DFT results

Crystal & Space group & Functional & Ba-5d N(EF) per eV per Ba atom & Sr-4d N(EF) per eV per Sr atom & Cu-3d N(EF) per eV per Cu atom & Co-3d N(EF) per eV per Co atom & O-2p N(EF) per eV per O atom \\
\hline
Ba7SrCu7CoO24 & R3m & r²SCAN & 0.031 & 0.029 & 0.39 & 0.31 & 0.87 \\